First-principles data

Formula	Symmetry	Functional	Total magnetic moment [μB/formula unit]
F6 Rh1 Zn1	No. 148	DFT (r2SCAN)	1.00